First-principles data

| Compound | Symmetry | Theory | Remark | Total spin moment per formula unit [μB] |
|---|---|---|---|---|
| Lu$_3$Se$_2$Si | P-3m1 | r2SCAN | - | 0.00 |
| Ba2In2Bi3 | C2/m | r2SCAN | - | 0.00 |
| Ba2FeCd | R3m | PBEsol | - | 0.00 |
| AgCl$_5$PdRb$_2$ | I4mm | HSE06 | - | 0.00 |
| gamma′-tetrairon nitride | - | LAK | - | 11.19 |
| Mn$_2$NiO$_8$ | P-3 | HISS | - | 2.00 |
| ZnSiN2 | Pmc21 | HSE06 | - | 0.00 |
| Ca$_4$N$_3$Sr$_2$ | C2/m | r²SCAN+rVV10 | - | 0.00 |
| AsCuMn | P4/nmm | PBEsol | not the ground state | 3.05 |
| InMn | Pm-3m | OFR2 | not the ground state | 0.00 |
| S$_2$TeZn$_3$ | Cc | HSE06 | - | 0.00 |
| SrTe$_2$ | Pa-3 | r²SCAN+rVV10 | - | 0.00 |
| FeTaTe$_4$ | P2/m | LDA | another spin order may be lower | 0.66 |
| Na2SnO2 | P212121 | r²SCAN+rVV10 | - | 0.00 |
| Bi$_4$CaNa$_2$Pd | P4/nmm | r²SCAN+rVV10 | - | 0.00 |
| IrPt4Ni3 | I4/mmm | WC | - | 2.18 |